{"compound": "4H-silicon carbide", "system": "+4.5% [0001]/[1-100] shear strain", "method": "HSE06", "minimum optical phonon frequency ω_min at the Γ point (imaginary modes negative) [cm^-1]": 197.2}
{"compound": "massicot (lead(II) oxide)", "system": "native Pb interstitial, at the allowed chemical potentials that minimize its formation energy", "method": "r2SCAN+rVV10 with HSE06 band edges", "remark": "further charges may be stable", "formation energy for E_F in the middle of the band gap [eV]": 2.61}